{"formula": "Rb2NaAl2(PO4)3", "sg": "P21/c, No. 14", "xc": "DFT (r2SCAN)", "energy above hull [meV/atom]": 0.0, "cohesive energy [eV/atom]": 5.42, "density [g/cm³]": 3.14}
{"formula": "YZr7", "sg": "Fm-3m, No. 225", "xc": "DFT (r2SCAN)", "bulk modulus [GPa]": 81}
{"formula": "MgI2 on WTeS", "xc": "r²SCAN+rVV10 with HSE06 band edges", "remark": "this method failed a lab check: barrier for holes", "hole barrier from the lower sheet into the upper [eV]": 0.731}
{"formula": "Y4MgCu3", "sg": "Pmmm, No. 47", "xc": "DFT (r2SCAN)", "field gradient Vzz (Mg) [×10²¹ V/m²]": -0.58, "field gradient's asymmetry (Mg)": 0.58, "quadrupole coupling size (Mg) [MHz]": 2.81, "highest NQR line (Mg) [MHz]": 0.797}